First-principles data

When FeMoO(PO4) (C2/c) is calculated with r²SCAN+U, the magnetic moment per formula unit is 0.00 μB.
We ran r2SCAN on Pb2Cu3PdO7 (P2/m, No. 10) and found that its total spin moment per formula unit is 0.00 μB.